Calculated properties

Pt₃Co [Pmm2]
functional: r2SCAN meta-GGA
volume of the unit cell: 58.32 Å³
number of formula units Z: 1